First-principles data

Formula	Space group	Theory	Result
Zr2Co2Al	Cmmm	r2SCAN meta-GGA	mean combined spin moment of each Co atom and the polarization it induces 0.52 μB
F8GeNi2	C2/m	r²SCAN+U	mean combined spin moment of each Ni atom and the polarization it induces 2 μB